Task: estimate the HSE06 + spin-orbit coupling result for n-type carriers in calcite-type BInO3.
Answer: maximum power factor divided by relaxation time at 300 K 2.9 ×10¹⁰ W/(m K² s), maximum power factor divided by relaxation time at 600 K 8.0 ×10¹⁰ W/(m K² s) and maximum power factor divided by relaxation time at 900 K 14 ×10¹⁰ W/(m K² s)

Task: estimate the r2SCAN+rVV10 result for BaMnP [P4/nmm].
Answer: distance between the nearest manganese and phosphorus atoms 2.45 Å and distance between the nearest barium and phosphorus atoms 3.29 Å

Q: What does DFT (r2SCAN) give for intermetallic BaMg2Ag2 [I4/mmm]?
A: The G-modulus is 14.3 GPa, the E-modulus is 38.2 GPa, the negative ratio of transverse to axial strain is 0.33, the calculated density is 5.02 g/cm^3, the bulk modulus under hydrostatic loading is 38.4 GPa and the universal elastic anisotropy index is 0.45.

Q: What does r2SCAN+U+rVV10 give for Ti2VO6 [P42/mnm]?
A: The enthalpy of formation is -3.0 eV atom⁻¹.